Calculated properties

At the r²SCAN level, MAX-phase Mo$_2$GaC shows a logarithmic mean energy of the phonons that couple in r2SCAN of 20.4 meV, a London penetration depth without defects in r2SCAN of 51 nm, a coherence length without defects in r2SCAN of 36 nm, a spread of the superconducting gap over the Fermi surface in r2SCAN of 53 % and a product of λ and the phonons' mean square energy in r2SCAN of 826 meV².